DFT results

Within r²SCAN, Ta7VC4 (Pm) is found to have a cell volume of 161.5 Å³, a number of atoms in the cell of 12 and a volume per atom of 13.46 Å³.
Within r²SCAN, NbFeSn (No. 216) is found to have a cell volume (Z = 4) of 219.8 Å³.
Within r²SCAN, Zr6Ru5Ir (Immm) is found to have a cell volume (Z = 2) of 417.1 Å³ and a volume per atom of 17.38 Å³.
Within LAK, Sr21Zn41Si3P40 (P3) is found to have a cell volume (105 atoms) of 2229 Å³.
Within N12, BeCd3Te4 (I-42m) is found to have a cell volume (16 atoms) of 492.7 Å³.
Within PBEsol, zinc-blende magnesium selenide (No. 216) is found to have a cell volume (8 atoms) of 209.2 Å³.
TaVMoC2 (R3m) was studied in PET-OMAD-S (machine-learned potential), where its cell volume (hexagonal axes) equals 168.7 Å³ and its number of formula units Z equals 3.
Within GFN1-xTB (tight binding), Ru (ruthenium metal) is found to have a cell volume (2 atoms) of 28.12 Å³.
Sr2YCoO5 (P-1) was studied in r²SCAN+U, where its cell volume (Z = 6) equals 711.2 Å³.
Ag2ScGe (No. 123) was studied in PBEsol, where its cell volume equals 70.46 Å³, its number of atoms in the cell equals 4 and its volume per atom equals 17.61 Å³.
La2CuO4 (Cmce) was studied in PET-MAD-S 1.6 (machine-learned potential), where its cell volume equals 378.3 Å³ and its number of formula units Z equals 4.
LaCuOTe (lanthanum copper oxytelluride) (No. 129) was studied in vdW-DF3-opt2, where its cell volume (Z = 2) equals 160.6 Å³.